Simulation summary

| Compound | Space group | System | Functional | Remark | Result |
|---|---|---|---|---|---|
| monoclinic As1 Cd1 P1 Si1 | Cc | Si vacancy | r2SCAN with HSE06 band edges | - | zero phonon line (hole capture at charge -2) 1.12 eV; relaxation energy (hole capture at charge -2) 0.37 eV; mean phonon energy (hole capture at charge -2) 19 meV; lower bound on the Huang Rhys factor (hole capture at charge -2) 19.5; classical barrier to nonradiative capture (hole capture at charge -2) 0.39 eV; emission peak if radiative (hole capture at charge -2) 0.76 eV |
| MgBeSe2 | I-42d | Li on Mg's site | r2SCAN with HSE06 band edges | further charges may be stable | zero phonon line (electron capture at charge 0) 2.86 eV; relaxation energy (electron capture at charge 0) 0.52 eV; mean phonon energy (electron capture at charge 0) 40 meV; lower bound on the Huang Rhys factor (electron capture at charge 0) 12.9; classical barrier to nonradiative capture (electron capture at charge 0) 2.64 eV; emission peak if radiative (electron capture at charge 0) 2.34 eV |
| rock-salt CaS | - | Na substituting for Ca | r2SCAN with HSE06 band edges | further charges may be stable | zero phonon line (electron capture at charge 0) 3.04 eV |
| monoclinic Ge1 S3 Si1 | P21/c | F substituting for S, Wyck. 4e, frac. coords [0.05, 0.66, 0.9] | r2SCAN+rVV10 with HSE06 band edges | further charges may be stable | zero phonon line (hole capture at charge -1) 1.91 eV; relaxation energy (hole capture at charge -1) 1.18 eV; mean phonon energy (hole capture at charge -1) 24 meV; classical barrier to nonradiative capture (hole capture at charge -1) 0.11 eV; emission peak if radiative (hole capture at charge -1) 0.73 eV; emission width at 300 K (hole capture at charge -1) 0.60 eV |